{"compound": "La₃CoC₄", "space_group": "C2/m", "method": "DFT-r2SCAN", "absorptive part of the interband relative permittivity at 3 eV": 7.1, "absorptive part of the interband relative permittivity at 5 eV": 5.4}
{"compound": "LaPt5Ge2", "space_group": "Immm", "method": "DFT-r2SCAN", "absorptive part of the interband relative permittivity at 3 eV": 13, "absorptive part of the interband relative permittivity at 5 eV": 7.7}